1. KLi$_{3}$GeO$_{4}$ in P$\bar{1}$, #2: DFT-r2SCAN electron mass (at 3° from the normal to the bc plane) 0.52 m_e, electron mass (at 13° from [01−1]) 0.53 m_e, electron mass (at 4° from [011]) 0.56 m_e
2. CsCdAlCl6 in P312: r2SCAN+rVV10 electron mass (in the ab plane) 0.53 m_e, electron mass (along c) 0.64 m_e
3. La$_{2}$ZrN$_{2}$Se$_{2}$ in I4/mmm, #139: DFT-r2SCAN electron mass (in the ab plane) 0.23 m_e
4. Ca$_{2}$PI in R$\bar{3}$m, #166: r2SCAN+rVV10 electron mass (in the ab plane) 0.45 m_e, electron mass (along c) 0.51 m_e